DFT results

Ag2Au3Al (space group Cmmm, no. 65) by r²SCAN -> energy above the hull (EAH) 19 meV atom⁻¹, cohesive energy per atom 3.45 eV per atom, DOS at EF 0.28 per eV per atom, band value of the electronic specific heat coefficient 3.96 mJ/(mol K²), mass per unit volume 13.59 g/cm³, formation energy per atom including spin-orbit coupling -0.184 eV per atom